## Ba2ThAs2Se (space group P-3m1)
r2SCAN+rVV10 results
magnetic moment per formula unit: 0.00 μB

## Rb₂Cd₃SnAs₄ (space group Cm)
r2SCAN+rVV10 results
magnetic moment: 0.00 μB per formula unit